Calculated properties

r2SCAN+U predicts that ZnFeF₄ (space group Cmmm) has an EFG Vzz (Zn) of 3.87 ×10²¹ V/m², a (Vxx − Vyy)/Vzz at the Zn site of 0.90, a magnitude of the Zn quadrupole coupling constant of 11.4 MHz, a highest-frequency Zn NQR line of 3.07 MHz, an EFG Vzz (Fe) of 18.6 ×10²¹ V/m² and a (Vxx − Vyy)/Vzz at the Fe site of 0.16.